Calculated properties

| compound | space group | method | extinction coefficient k of the film at 532 nm | n (film, λ = 532 nm) |
|---|---|---|---|---|
| YAl₃N₄ | Cm | r2SCAN with the gap of HSE06, with independent particles | 0.00 | 2.25 |